{"formula": "monoclinic C₁₆H₁₂Te₂", "sg": "P2₁", "xc": "r2SCAN+D3(BJ)-ATM", "ΔEf [eV atom⁻¹]": 0.02}
{"formula": "orthorhombic GeO₆Ti₂", "sg": "Ibam", "xc": "r2SCAN", "computed Eg (direct) [eV]": 4.43}
{"formula": "Li8NiPd3Si4", "sg": "P-43m", "case": "spin-orbit: if heavy", "xc": "r2SCAN", "r2SCAN electron-phonon resistivity at 300 K in the lowest-resistivity direction, including any SOC correction [micro-ohm cm]": 12.70, "maximum-to-minimum directional resistivity ratio from r2SCAN with any spin-orbit coupling correction": 1.00, "phonon contribution to the resistivity at 77 K from Ziman's formula with the r2SCAN functional and any spin-orbit coupling (SOC) correction [micro-ohm cm]": 1.65, "relative increase in electron-phonon resistivity with temperature at 300 K in r²SCAN (spin-orbit correction included, if any) [% per K]": 0.389, "Drude momentum relaxation time of electrons at 300 K in r2SCAN, with any spin-orbit coupling correction included [fs]": 10.1, "unscreened plasma frequency (r2SCAN, spin-orbit corrected where applicable) [eV]": 6.18}
{"formula": "rhombohedral GaSiTe", "sg": "R3̄m", "xc": "G0W0@r2SCAN (with r2SCAN's spin-orbit coupling added)", "computed direct QP gap (G₀W₀+SOC) [eV]": 1.84, "lowest direct bandgap relative to the fundamental bandgap (one-shot GW with spin-orbit interaction) [eV]": 0.45}
{"formula": "In₀.₄₃₇₅Al₀.₅₆₂₅As/InP interface (substrate: InP(001))", "xc": "HSE06 + spin-orbit coupling", "Ec(InP) - Ec(In₀.₄₃₇₅Al₀.₅₆₂₅As) [eV]": -0.310, "Ev(In₀.₄₃₇₅Al₀.₅₆₂₅As) - Ev(InP) [eV]": 0.166, "computed Eg(In₀.₄₃₇₅Al₀.₅₆₂₅As) [eV]": 1.528, "computed Eg(InP) [eV]": 1.384}
{"formula": "Ir₀.₄₉₂Pd₀.₅₀₈", "sg": "Fm3̄m", "case": "disordered solid solution", "xc": "r2SCAN", "ΔEf [eV atom⁻¹]": 0.12}
{"formula": "GeSi3", "sg": "Pmmn", "case": "(001) surface, 5.5 Å film, hydrogen-capped", "xc": "r2SCAN", "surface electron affinity χ [eV]": 3.23}
{"formula": "D019 Co3Pt", "sg": "P63/mmc", "case": "dilute Mn solute", "xc": "r2SCAN", "remark": "it replaces Co; with a chemical potential of -0.1 eV for the replaced atom", "solution enthalpy referenced to the pure solute element [eV]": -0.17}
{"formula": "tetragonal Ge₄InPd₃Sr₂", "sg": "P4̄m2", "xc": "r2SCAN", "remark": "metallic, and in good metals electrons carry most of the heat", "ratio of bulk modulus to shear modulus": 2.68, "longitudinal wave speed cL [km s⁻¹]": 4.17, "transverse sound velocity [km s⁻¹]": 2.08, "Debye-averaged speed of sound [km s⁻¹]": 2.34, "T_Debye [K]": 253, "κ_min [W/(m·K)]": 0.62}
{"formula": "monoclinic Cl₂Rh₂STe", "sg": "Cm", "xc": "r2SCAN+rVV10", "E above hull [meV/atom]": 34, "E_coh [eV atom⁻¹]": 4.03, "density [g/cm3]": 5.63, "ΔEf with SOC [eV atom⁻¹]": -0.714}
{"formula": "orthorhombic BCZr₂", "sg": "Pmma", "xc": "rSCAN", "computed band-gap energy [eV]": 0.00}
{"formula": "orthorhombic praseodymium scandium oxide", "xc": "r2SCAN", "electron density-of-states effective mass [m_0]": 3.1, "effective density of states in the conduction band at 300 K [cm^-3]": 1.4e+20, "energy difference between the first and second conduction bands [eV]": 0.00, "hole mass [m_0]": 2.4, "valence-band density-of-states effective mass [m_0]": 6.1, "effective density of states in the valence band at 300 K [cm^-3]": 3.8e+20}
{"formula": "hexagonal ReSiTi", "sg": "P6̄2m", "xc": "r2SCAN", "ΔEf [eV atom⁻¹]": -0.79}
{"formula": "MoRh₃ contact on SiGe(110)", "xc": "r2SCAN", "specific interface energy γi [J m-2]": -0.04}
{"formula": "trigonal Bi₂NiTi₆", "sg": "P31m", "xc": "r2SCAN", "density of electronic states g(E) within roughly 0.4 eV on either side of the Fermi level [states/eV per atom]": 0.921}
{"formula": "triclinic C₂₆H₃₄N₄O₆S₂", "sg": "P1̄", "xc": "HSE06", "computed band-gap energy [eV]": 4.26}
{"formula": "rhombohedral IrPtRh₂", "sg": "R3̄m", "xc": "r2SCAN", "reflectance at 450 nm [%]": 76, "reflectance at 550 nm [%]": 80, "reflectance at 633 nm [%]": 80, "reflectance at 650 nm [%]": 80}
{"formula": "Cr3Si on InGaAs2(110)", "xc": "r2SCAN", "specific interface energy γi [J m-2]": 2.22}
{"formula": "orthorhombic GeRu₄Si₃Sr₂", "sg": "Amm2", "case": "pressurized to 10 GPa", "xc": "PBEsol", "minimum optical phonon frequency ω_min at the Γ point (imaginary modes negative) [cm⁻¹]": 125.7}
{"formula": "orthorhombic KF·2H₂O", "sg": "Pmc2₁", "case": "(0 1 0) facet, top layer FH₂, then H, from the bulk band edges", "xc": "r2SCAN+rVV10", "surface ionization energy [eV]": 6.17}
{"formula": "triclinic F₇Mn₂", "sg": "P1̄", "xc": "r2SCAN+U+rVV10", "ΔEf [eV atom⁻¹]": -2.49}
{"formula": "CsCl-type thorium monoarsenide", "xc": "r2SCAN", "on-site magnetic moment m_Th [Bohr magnetons]": 0.29}
{"formula": "hexagonal C₂HfMo", "sg": "P6₃/mmc", "xc": "r2SCAN", "ΔEf [eV atom⁻¹]": -0.64}
{"formula": "tetragonal InMg₂Sc", "sg": "P4/mmm", "xc": "r2SCAN", "reflectance at 450 nm [%]": 44, "reflectance at 550 nm [%]": 53, "reflectance at 633 nm [%]": 56, "reflectance at 650 nm [%]": 56}